Simulation summary

Crystal  Symmetry  Case  Method  Remark  Result
Sn5As6  P-3m1  no spin  r2SCAN  -  density 5.93 g/cm³; cohesive energy 2.99 eV/atom; states at Fermi level 0.351 per eV per atom
Sc3MgRu2  P4/mmm  -  r2SCAN  -  elastic constant (C11) 189 GPa; elastic constant (C12) 60.6 GPa; elastic constant (C13) 53.8 GPa; elastic constant (C33) 97.0 GPa; elastic constant (C44) 44.6 GPa; elastic constant (C66) 33.4 GPa
CdSb-type ZnSb(0 0 1) surface  -  outermost layer Zn, subsurface Sb, from the bulk band edges  HSE06  -  surface electron affinity 3.9 eV
I4₁md NbAs(001)/P4/mmm BaNb₇O₉(001)  -  -  r²SCAN+rVV10  -  shortest distance across 2.19 Å; contact potential 1.36 eV
UOTe  P4/nmm  Cl atom occupying an O lattice site (Cl_{O}), 1/8 substitution  r2SCAN  doubtful: it includes the strain energy of another functional's geometry  substitution energy 3.3 eV
MgZn₇Te₈  F4̄3m  -  r²SCAN+rVV10  -  density 5.42 g/cm³; energy above competing phases 11 meV/atom; cohesive energy 2.69 eV/atom
BaAg₂SbAs  P4/nmm  -  r²SCAN+rVV10  metallic, and in good metals electrons carry most of the heat  bulk over shear modulus 2.81; longitudinal sound speed 3.58 km/s; transverse sound speed 1.76 km/s; mean sound speed 1.98 km/s; Debye temperature 201 K; minimum lattice thermal conductivity 0.46 W/(m K)
In₅PSb₄  R3m  -  BLYP  -  volume 37 Å³ per atom
P4/nmm PbClF(001)/Amm2 BaTiO₃(100)  -  -  r²SCAN+rVV10  -  work of separation 0.699 J/m²; shortest distance across 2.61 Å; interface dipole -0.537 eV
Ti₂PS  R3m  -  r2SCAN  -  states at the Fermi level 0.73 per eV per atom
BaYCuO₃  Cmcm  -  r2SCAN  -  field gradient Vzz (Cu) -12.1 ×10²¹ V/m²; field gradient's asymmetry (Cu) 0.24; quadrupole coupling size (Cu) 64.6 MHz; highest NQR line (Cu) 32.6 MHz
C₈H₂Cu₂O₆(022̄1) surface  R3̄  outermost layer O, subsurface 2 O (out of HCO₂), HC (out of HCO₂) and Cu, from the bulk band edges  r²SCAN+rVV10  -  surface electron affinity 5.4 eV